orthorhombic Rb2AgMnBr5 (space group Cmc2_1) by r2SCAN+U+rVV10 → volume of the conventional unit cell (36 atoms) 1117 Å³
monoclinic AuPO2 (space group Pm) by DFT-LDA (remark: doubtful: it relaxed to a cell whose proportions differ from the given one's by over 8%) → cell volume 54.70 Å³, number of atoms in the cell 4
orthorhombic CsRb4Br5 (space group Immm) by HSE06 hybrid DFT → unit cell volume 878.4 Å³, number of formula units Z 2
orthorhombic NaNiO2 (space group Pna2_1) by r2SCAN+U → unit cell volume (Z = 4) 207.7 Å³
orthorhombic AgGaSeS (space group I2_12_12_1) by MACE-MPA-0 (machine-learned potential) → conventional cell volume (Z = 4) 383.2 Å³
D023 HfAl3 by MACE-MPA-0 (machine-learned potential) → unit-cell volume 270.7 Å³, number of formula units Z 4
CaNiSn3 (space group I4mm) by r2SCAN meta-GGA → conventional cell volume (Z = 2) 237.1 Å³
triclinic LiAgHgSiSe3Te (space group P1) by optB88-vdW → cell volume (8 atoms) 217.0 Å³
rhombohedral GeSc2TiO6 (space group R3) by DFT-LDA → unit cell volume (hexagonal axes) 341.6 Å³, number of formula units Z 3, volume per atom 11.39 Å³
tetragonal Ni12Pt3Al (space group P4/mmm) by r2SCAN meta-GGA → conventional cell volume 186.6 Å³, number of atoms in the cell 16
Ta5Al6 (space group Cmmm) by DFT (PBEsol) → unit cell volume (22 atoms) 358.6 Å³, volume per atom 16.30 Å³
rhombohedral Zn3HgTe4 (space group R3m) by MACE-MPA-0 (machine-learned potential) → volume of the conventional unit cell (hexagonal axes) 756.7 Å³, number of atoms in the cell 24, volume per atom 31.53 Å³
rhombohedral Cs3Mo2I9 (space group R3m) by r2SCAN+rVV10 → unit cell volume (hexagonal axes) 1729 Å³, number of atoms in the cell 42, volume per atom 41.17 Å³
monoclinic CaCuF4 (space group P2_1/c) by HSE06 hybrid DFT → unit-cell volume 167.9 Å³, number of atoms in the cell 12
monoclinic HfTi4Os (space group C2/m) by r2SCAN meta-GGA → unit cell volume 205.3 Å³, number of atoms in the cell 12, volume per atom 17.11 Å³
monoclinic CoTe2 (space group C2/m) by DFT (PBEsol) → cell volume V (18 atoms) 378.7 Å³